Laboratory data

CuMgSb (cubic, F-43m, Z = 4) by measurement -> volume of the conventional unit cell 234.2 Å³, or 19.52 Å³ per atom
Cu2O (cubic, Pn-3m, 6 atoms per cell) by measurement -> volume of the conventional unit cell 77.31 Å³, or 12.88 Å³ per atom